{"formula": "In2SbP", "sg": "I-42d", "xc": "r2SCAN+rVV10", "isochoric heat capacity (50 K) [J/(mol K)]": 37.6, "isochoric heat capacity (100 K) [J/(mol K)]": 65.2, "isochoric heat capacity (200 K) [J/(mol K)]": 86.8, "isochoric heat capacity (298 K) [J/(mol K)]": 93.6, "isochoric heat capacity (600 K) [J/(mol K)]": 98.0, "isochoric heat capacity (1000 K) [J/(mol K)]": 99.2}
{"formula": "Sr3CoN3", "sg": "P63/m", "xc": "DFT (r2SCAN)", "isochoric heat capacity (50 K) [J/(mol K)]": 35.7, "isochoric heat capacity (100 K) [J/(mol K)]": 81.9, "isochoric heat capacity (200 K) [J/(mol K)]": 128.8, "isochoric heat capacity (298 K) [J/(mol K)]": 149.1, "isochoric heat capacity (600 K) [J/(mol K)]": 167.3, "isochoric heat capacity (1000 K) [J/(mol K)]": 171.5}
{"formula": "YSb3S6", "sg": "P21/m", "xc": "r2SCAN+rVV10", "isochoric heat capacity (50 K) [J/(mol K)]": 72, "isochoric heat capacity (100 K) [J/(mol K)]": 148, "isochoric heat capacity (200 K) [J/(mol K)]": 212, "isochoric heat capacity (298 K) [J/(mol K)]": 231, "isochoric heat capacity (600 K) [J/(mol K)]": 245, "isochoric heat capacity (1000 K) [J/(mol K)]": 248}
{"formula": "Zr2RuPtBi2", "sg": "I-42d", "xc": "DFT (r2SCAN)", "isochoric heat capacity (50 K) [J/(mol K)]": 52.2, "isochoric heat capacity (100 K) [J/(mol K)]": 106.2, "isochoric heat capacity (200 K) [J/(mol K)]": 136.2, "isochoric heat capacity (298 K) [J/(mol K)]": 143.4, "isochoric heat capacity (600 K) [J/(mol K)]": 148.2, "isochoric heat capacity (1000 K) [J/(mol K)]": 148.8}
{"formula": "Sn3PS4F3", "sg": "R3", "xc": "DFT (r2SCAN)", "isochoric heat capacity (50 K) [J/(mol K)]": 89, "isochoric heat capacity (100 K) [J/(mol K)]": 157, "isochoric heat capacity (200 K) [J/(mol K)]": 220, "isochoric heat capacity (298 K) [J/(mol K)]": 244, "isochoric heat capacity (600 K) [J/(mol K)]": 266, "isochoric heat capacity (1000 K) [J/(mol K)]": 272}
{"formula": "Cs2PdI2Br4", "sg": "I4/mmm", "xc": "r2SCAN+rVV10", "isochoric heat capacity (50 K) [J/(mol K)]": 142.2, "isochoric heat capacity (100 K) [J/(mol K)]": 189.9, "isochoric heat capacity (200 K) [J/(mol K)]": 214.2, "isochoric heat capacity (298 K) [J/(mol K)]": 219.6, "isochoric heat capacity (600 K) [J/(mol K)]": 223.2, "isochoric heat capacity (1000 K) [J/(mol K)]": 224.1}
{"formula": "Cu2MgSiSe4", "sg": "I-42m", "xc": "DFT (r2SCAN)", "isochoric heat capacity (50 K) [J/(mol K)]": 63.2, "isochoric heat capacity (100 K) [J/(mol K)]": 121.6, "isochoric heat capacity (200 K) [J/(mol K)]": 168.8, "isochoric heat capacity (298 K) [J/(mol K)]": 184.0, "isochoric heat capacity (600 K) [J/(mol K)]": 195.2, "isochoric heat capacity (1000 K) [J/(mol K)]": 198.4}
{"formula": "ZnP2", "sg": "Pna21", "xc": "DFT (r2SCAN)", "isochoric heat capacity (50 K) [J/(mol K)]": 12.6, "isochoric heat capacity (100 K) [J/(mol K)]": 31.2, "isochoric heat capacity (200 K) [J/(mol K)]": 54.3, "isochoric heat capacity (298 K) [J/(mol K)]": 63.9, "isochoric heat capacity (600 K) [J/(mol K)]": 71.7, "isochoric heat capacity (1000 K) [J/(mol K)]": 73.8, "experiment": "ZnP2 (phase not stated): heat capacity 73.2 J/(mol K) (298 K)"}
{"formula": "LiSmP4O12", "sg": "C2/c", "xc": "DFT (r2SCAN)", "isochoric heat capacity (50 K) [J/(mol K)]": 41, "isochoric heat capacity (100 K) [J/(mol K)]": 110, "isochoric heat capacity (200 K) [J/(mol K)]": 214, "isochoric heat capacity (298 K) [J/(mol K)]": 281, "isochoric heat capacity (600 K) [J/(mol K)]": 380, "isochoric heat capacity (1000 K) [J/(mol K)]": 419}
{"formula": "Si2BAs", "sg": "I-42d", "xc": "DFT (r2SCAN)", "isochoric heat capacity (50 K) [J/(mol K)]": 8.0, "isochoric heat capacity (100 K) [J/(mol K)]": 27.2, "isochoric heat capacity (200 K) [J/(mol K)]": 57.2, "isochoric heat capacity (298 K) [J/(mol K)]": 74.0, "isochoric heat capacity (600 K) [J/(mol K)]": 91.6, "isochoric heat capacity (1000 K) [J/(mol K)]": 96.8}
{"formula": "Rb2PtCl6", "sg": "Fm-3m", "xc": "r2SCAN+rVV10", "isochoric heat capacity (50 K) [J/(mol K)]": 89.1, "isochoric heat capacity (100 K) [J/(mol K)]": 149.4, "isochoric heat capacity (200 K) [J/(mol K)]": 196.2, "isochoric heat capacity (298 K) [J/(mol K)]": 210.6, "isochoric heat capacity (600 K) [J/(mol K)]": 220.5, "isochoric heat capacity (1000 K) [J/(mol K)]": 223.2}
{"formula": "Rb2(OH)Br", "sg": "P21/m", "xc": "r2SCAN+rVV10", "isochoric heat capacity (50 K) [J/(mol K)]": 54.5, "isochoric heat capacity (100 K) [J/(mol K)]": 81.0, "isochoric heat capacity (200 K) [J/(mol K)]": 99.0, "isochoric heat capacity (298 K) [J/(mol K)]": 106.5, "isochoric heat capacity (600 K) [J/(mol K)]": 113.5, "isochoric heat capacity (1000 K) [J/(mol K)]": 116.5}
{"formula": "Pt3CrO8", "sg": "P63mc", "xc": "DFT (r2SCAN)", "isochoric heat capacity (50 K) [J/(mol K)]": 25, "isochoric heat capacity (100 K) [J/(mol K)]": 70, "isochoric heat capacity (200 K) [J/(mol K)]": 156, "isochoric heat capacity (298 K) [J/(mol K)]": 212, "isochoric heat capacity (600 K) [J/(mol K)]": 272, "isochoric heat capacity (1000 K) [J/(mol K)]": 289}
{"formula": "BaGeB2S6", "sg": "P1", "xc": "DFT (r2SCAN)", "isochoric heat capacity (50 K) [J/(mol K)]": 44, "isochoric heat capacity (100 K) [J/(mol K)]": 98, "isochoric heat capacity (200 K) [J/(mol K)]": 167, "isochoric heat capacity (298 K) [J/(mol K)]": 201, "isochoric heat capacity (600 K) [J/(mol K)]": 235, "isochoric heat capacity (1000 K) [J/(mol K)]": 244}
{"formula": "Ba2Fe2OSe2F2", "sg": "I4/mmm", "xc": "DFT (r2SCAN)", "isochoric heat capacity (50 K) [J/(mol K)]": 67.5, "isochoric heat capacity (100 K) [J/(mol K)]": 141.3, "isochoric heat capacity (200 K) [J/(mol K)]": 194.4, "isochoric heat capacity (298 K) [J/(mol K)]": 209.7, "isochoric heat capacity (600 K) [J/(mol K)]": 220.5, "isochoric heat capacity (1000 K) [J/(mol K)]": 223.2}
{"formula": "InGeS3", "sg": "C2/m", "xc": "r2SCAN+rVV10", "isochoric heat capacity (50 K) [J/(mol K)]": 32.5, "isochoric heat capacity (100 K) [J/(mol K)]": 66.5, "isochoric heat capacity (200 K) [J/(mol K)]": 101.0, "isochoric heat capacity (298 K) [J/(mol K)]": 112.5, "isochoric heat capacity (600 K) [J/(mol K)]": 121.5, "isochoric heat capacity (1000 K) [J/(mol K)]": 123.5}